| crystal | space group | system | functional | CBM effective mass [mₑ] |
|---|---|---|---|---|
| Hf2Sn3S6Se4 | P3m1 | 1 GPa | SCAN+rVV10 | 0.53 |